compound  symmetry  theory  remark  total magnetic moment [μB/formula unit]
Fe9NbTi2  R-3m  r²SCAN  -  17.79
Al4NiCoIr2  P4/mmm  GGA-PBEsol  -  0.33
BaCaS2O8  P321  r²SCAN  -  0.00
Cr2Ir  Fd-3m  r²SCAN  -  0.00
V2SiO4  Fd-3m  r²SCAN  -  0.00
BiCs  P3_121  GGA-PBE  -  0.00
AlAsTe3  P2_1/m  vdW-DF3-opt2  -  0.00
CoCu3  P4/nmm  HSE06  another spin order may be lower  1.90